DFT results

According to DFT (r2SCAN), L12 SnNi3 [Pm-3m] has a shear modulus of 86 GPa and a Young's modulus of 224 GPa.
According to r2SCAN+rVV10, Bi2AlBa [P4/nmm] has a states at the Fermi level of 0.41 per eV per atom.